Calculated properties

DFT-LDA gives the (112̄0) AlB2-type ScZn₂ surface (8.6 Å film) an electronic DOS in a window of about ±0.2 eV centered on the Fermi energy of 1.188 states/eV per atom.